Calculated properties

Q: What does DFT-r2SCAN give for ordered MgSe0.2S0.8 (space group I4/mmm)?
A: The formation energy is -1.6 eV per atom.

Q: What does DFT-r2SCAN give for Ba2Cu2Sn (space group C2/c)?
A: The formation energy is -0.3 eV per atom.

Task: estimate the DFT-r2SCAN result for Ba3SrSn2O6 (space group P-3m1).
Answer: formation energy -2.5 eV per atom

Q: What does DFT-r2SCAN give for Zn2PbO4 (space group Fd-3m)?
A: The formation energy is -1.3 eV per atom.

Q: What does r2SCAN+rVV10 give for CaPdIn4 (space group Cmcm)?
A: The formation energy is -0.5 eV per atom.

Task: estimate the RPA@r2SCAN result for Li3CoO4 (space group Cmmm) (remark: not the ground state).
Answer: formation energy -1.6 eV per atom

Task: estimate the r2SCAN+rVV10 result for germanium arsenide (GeAs) (space group R-3m).
Answer: formation energy 0.0 eV per atom

Q: What does r2SCAN+D3(BJ) give for C6H5BrN2 (space group P-1)?
A: The formation energy is -0.1 eV per atom.

Q: What does DFT-PBEsol give for ScRu2Co (space group P4/mmm)?
A: The formation energy is 0.0 eV per atom.

Task: estimate the PET-OMAD-S (machine-learned potential) result for MgPdAu6 (space group Fmmm).
Answer: formation energy -0.2 eV per atom

Task: estimate the DFT-PBEsol result for V5Mn4Os (space group P4/mmm).
Answer: formation energy -0.3 eV per atom

Task: estimate the r2SCAN+rVV10 result for AuTeCl8 (space group P-1).
Answer: formation energy -0.6 eV per atom

Q: What does TM give for MnCu2Al Heusler alloy (space group Fm-3m)?
A: The formation energy is -0.1 eV per atom.

Q: What does WC give for Rb2PdH4 (space group P42/mnm) (remark: doubtful: it includes the strain energy of another functional's geometry)?
A: The formation energy is -0.3 eV per atom.

Q: What does DFT-r2SCAN give for RbAcTiO4 (space group P21/m)?
A: The formation energy is -3.1 eV per atom.

Q: What does DFT-PBEsol give for InGaAlBN4 (space group I-4)?
A: The formation energy is -0.6 eV per atom.

Q: What does DFT-r2SCAN give for Sc5Sn2Bi (space group I4/mcm)?
A: The formation energy is -0.7 eV per atom.

Task: estimate the r2SCAN+rVV10 result for Sr2Bi2S5 (space group P-3m1).
Answer: formation energy -1.3 eV per atom

Q: What does DFT-r2SCAN give for ordered PbZr0.2Ti0.8O3 (space group Cmm2)?
A: The formation energy is -2.6 eV per atom.

Q: What does DFT-r2SCAN give for AgGa2Al3 (space group C2/m)?
A: The formation energy is 0.1 eV per atom.

Task: estimate the r2SCAN+rVV10 result for Rb2KNa3Br6 (space group C2/m).
Answer: formation energy -1.9 eV per atom

Task: estimate the DFT-r2SCAN result for Li2Nb4O11 (space group C2/c).
Answer: formation energy -2.8 eV per atom

Q: What does DFT-r2SCAN give for Ti4Ru5Zn (space group P4/mmm)?
A: The formation energy is -0.7 eV per atom.

Task: estimate the rSCAN result for ordered BaMo0.5W0.5O4 (space group I-4) (1 + 1 superlattice) (remark: doubtful: it includes the strain energy of another functional's geometry).
Answer: formation energy -2.8 eV per atom

Q: What does r2SCAN+rVV10 give for TlBiPo2 (space group R-3m)?
A: The formation energy is -0.2 eV per atom.

Q: What does DFT-r2SCAN give for Ba2CaAuO6 (space group Fm-3m)?
A: The formation energy is -1.9 eV per atom.

Task: estimate the DFT-r2SCAN result for MgP6N12H4 (space group Cmce).
Answer: formation energy -0.6 eV per atom

Q: What does DFT-r2SCAN give for Li2BaSiSe4 (space group I-42m)?
A: The formation energy is -1.4 eV per atom.

Task: estimate the DFT-r2SCAN result for Pd4Au5In (space group P-1).
Answer: formation energy -0.2 eV per atom

Task: estimate the r2SCANh result for Cu3Ti2Ta2O12 (space group Pn-3).
Answer: formation energy -2.5 eV per atom

Q: What does optPBE-vdW give for W2CuGa (space group Pmmm)?
A: The formation energy is 0.3 eV per atom.

Q: What does DFT-r2SCAN give for Mg7Sn (space group P-6m2)?
A: The formation energy is 0.0 eV per atom.